First-principles data

HfTi2Mo (P4/mmm)
functional: r2SCAN
net magnetic moment: 0.00 μB/atom